{"formula": "tetragonal ScTiCu4In2", "sg": "No. 123", "xc": "DFT-r2SCAN", "temperature coefficient of resistance (TCR) at 300 K [% per K]": 0.36, "volume resistivity at 77 K [μΩ cm]": 2.6, "300 K resistivity of a 8 nm line along the most conductive of the three axes [μΩ cm]": 26, "current-weighted MFP at 300 K [nm]": 12, "Drude lifetime τ_D at T = 300 K [fs]": 20, "κ_el at 300 K from the Wiedemann–Franz relation [W m-1 K-1]": 49}
{"formula": "cubic La3Al", "sg": "No. 221", "xc": "DFT-r2SCAN", "temperature coefficient of resistance (TCR) at 300 K [% per K]": 0.34, "volume resistivity at 77 K [μΩ cm]": 38, "300 K resistivity of a 8 nm line along the most conductive of the three axes [μΩ cm]": 170, "current-weighted MFP at 300 K [nm]": 0.92, "Drude lifetime τ_D at T = 300 K [fs]": 1.7, "κ_el at 300 K from the Wiedemann–Franz relation [W m-1 K-1]": 4.5}